Fe(OH)2F (#9) by a study of an altermagnet's splitting in HSE06 (with r2SCAN+U's k-mesh correction) → HSE06-calculated average altermagnetic (AM) splitting of opposite-spin bands 0.052 eV
MnSiN2 (#33) by a study of an altermagnet's splitting in HSE06 (with r2SCAN's k-mesh correction) (remark: from a coarse k-mesh) → HSE06-calculated average altermagnetic (AM) splitting of opposite-spin bands 0.030 eV
Cs2LiMnH6 (#164) by a test of r2SCAN's magnetic order (no splitting calculated) → HSE06-calculated average altermagnetic (AM) splitting of opposite-spin bands 0.000 eV
Ba3Fe3O7 (C2/c) by a study of an altermagnet's splitting in HSE06 (with r2SCAN's k-mesh correction) (remark: from a coarse k-mesh) → HSE06-calculated average altermagnetic (AM) splitting of opposite-spin bands 0.045 eV
Li2MnOS (#74) by a test of r2SCAN's magnetic order (no splitting calculated) → HSE06-calculated average altermagnetic (AM) splitting of opposite-spin bands 0.000 eV
LiCoF4 (#109) by a study of an altermagnet's splitting in HSE06 (with r2SCAN+U's k-mesh correction) → HSE06-calculated average altermagnetic (AM) splitting of opposite-spin bands 0.062 eV
Fe2VS4 (#7) by a test of r2SCAN+rVV10's magnetic order (no splitting calculated) → HSE06-calculated average altermagnetic (AM) splitting of opposite-spin bands 0.000 eV
CsTi2Cl7 (#141) by a test of r2SCAN+U+rVV10's magnetic order (no splitting calculated) → HSE06-calculated average altermagnetic (AM) splitting of opposite-spin bands 0.000 eV
NiF3 (#15) by a test of r2SCAN+U's magnetic order (no splitting calculated) → HSE06-calculated average altermagnetic (AM) splitting of opposite-spin bands 0.000 eV
MnCrVSe3 (#9) by a study of an altermagnet's splitting in HSE06 (with r2SCAN's k-mesh correction) (remark: from a coarse k-mesh) → HSE06-calculated average altermagnetic (AM) splitting of opposite-spin bands 0.092 eV
Cs2VO3 (Cmcm) by a test of r2SCAN+U's magnetic order (no splitting calculated) → HSE06-calculated average altermagnetic (AM) splitting of opposite-spin bands 0.000 eV
CuMnO(PO4) (#15) by a test of r2SCAN's magnetic order (no splitting calculated) → HSE06-calculated average altermagnetic (AM) splitting of opposite-spin bands 0.000 eV
Dy2CoMnO6 (#11) by a test of r2SCAN's magnetic order (no splitting calculated) → HSE06-calculated average altermagnetic (AM) splitting of opposite-spin bands 0.000 eV
RbCu2F5 (#15) by a study of an altermagnet's splitting in HSE06 (with r2SCAN's k-mesh correction) (remark: from a coarse k-mesh) → HSE06-calculated average altermagnetic (AM) splitting of opposite-spin bands 0.066 eV
MoClF2 (#9) by a test of r2SCAN+U's magnetic order (no splitting calculated) → HSE06-calculated average altermagnetic (AM) splitting of opposite-spin bands 0.000 eV
VF2 (Pbcn) by a study of an altermagnet's splitting in HSE06 (with r2SCAN+U+rVV10's k-mesh correction) (remark: from a coarse k-mesh) → HSE06-calculated average altermagnetic (AM) splitting of opposite-spin bands 0.006 eV